1. Ag₂BiScS₄ (space group P2/m): r2SCAN meta-GGA shear modulus 17.0 GPa, Young's modulus 47.3 GPa, Poisson ratio 0.39, density 5.93 g/cm³, hydrostatic bulk modulus 66.8 GPa, universal anisotropy index 4.0
2. gallium sesquisulfide (Ga₂S₃) (space group Imm2): r2SCAN meta-GGA theoretical band gap 1.96 eV [experiment: Ga2S3 (Cc): band gap = 3.2 eV]